Simulation summary

At the r2SCAN meta-GGA level, Ir-193 Mossbauer data on Mg3RhIr2In3 (space group P-62m) shows an isomer shift against Ir metal (Ir) of -0.20 mm/s.

According to r2SCAN meta-GGA, Zr3Au4Ga2 (space group C2/m) (remark: metallic, and in good metals electrons carry most of the heat) has a bulk over shear modulus of 2.32, a longitudinal sound speed of 4.26 km/s, a transverse sound speed of 2.23 km/s, a mean sound speed of 2.49 km/s, a Debye temperature of 282 K and a minimum lattice thermal conductivity of 0.70 W/(m K).

According to r2SCAN meta-GGA, ZrSnSi2O8 (space group P2/c) (superlattice, 2/2 stacking) has an onset of strong absorption (10 per μm) of 4.564 eV, a reflectance at 589 nm of 11.74 %, a refractive index at 589 nm of 2.042, an extinction coefficient at 589 nm of 0.000, a refractive index at 193 nm of 2.321 and an extinction coefficient at 193 nm of 0.411.

According to r²SCAN with HSE06 band edges, iron incorporated on the zinc sublattice in kesterite copper zinc germanium sulfide (space group I-4) has a transition level above valence band (+1/0) of 0.43 eV, a transition level below conduction band (+1/0) of 1.47 eV, a transition level above valence band (0/-1) of 1.73 eV and a transition level below conduction band (0/-1) of 0.18 eV.